Calculated properties

[DFT (r2SCAN)] LaCuSe2 in P2_1/c, 300 K: lattice thermal conductivity within one 100 nm grain (a) = 0.87 W/(m K), lattice thermal conductivity within one 100 nm grain (b) = 1.1 W/(m K), lattice thermal conductivity within one 100 nm grain (c) = 0.94 W/(m K)
[DFT (r2SCAN)] Tb3CuSnS7 in P63, at 300 K: lattice thermal conductivity within one 100 nm grain (a) = 0.78 W/(m K), lattice thermal conductivity within one 100 nm grain (b) = 0.78 W/(m K), lattice thermal conductivity within one 100 nm grain (c) = 1.0 W/(m K)
[DFT (r2SCAN)] YScS3 in Pnma, 600 K: lattice thermal conductivity within one 100 nm grain (a) = 0.76 W/(m K), lattice thermal conductivity within one 100 nm grain (b) = 1.9 W/(m K), lattice thermal conductivity within one 100 nm grain (c) = 0.98 W/(m K)
[r2SCAN+rVV10] BaY2Te4 in Cmcm, 600 K: lattice thermal conductivity within one 100 nm grain (a) = 0.81 W/(m K), lattice thermal conductivity within one 100 nm grain (b) = 0.51 W/(m K), lattice thermal conductivity within one 100 nm grain (c) = 0.46 W/(m K)
[DFT (r2SCAN)] Sr3V2H2O5 in Immm, 600 K: lattice thermal conductivity within one 100 nm grain (a) = 2.8 W/(m K), lattice thermal conductivity within one 100 nm grain (b) = 4.0 W/(m K), lattice thermal conductivity within one 100 nm grain (c) = 2.1 W/(m K)
[DFT (r2SCAN)] rhombohedral calcium monouranate, 600 K: lattice thermal conductivity within one 100 nm grain (a) = 4.7 W/(m K), lattice thermal conductivity within one 100 nm grain (b) = 4.7 W/(m K), lattice thermal conductivity within one 100 nm grain (c) = 3.6 W/(m K)
[DFT (r2SCAN)] CdAl4As4Se in R3m, 600 K: lattice thermal conductivity within one 100 nm grain (a) = 6.6 W/(m K), lattice thermal conductivity within one 100 nm grain (b) = 6.6 W/(m K), lattice thermal conductivity within one 100 nm grain (c) = 1.2 W/(m K)
[r2SCAN+U] Cu2NiSnO4 in P2/m, 300 K: lattice thermal conductivity within one 100 nm grain (a) = 7.2 W/(m K), lattice thermal conductivity within one 100 nm grain (b) = 8.2 W/(m K), lattice thermal conductivity within one 100 nm grain (c) = 14 W/(m K)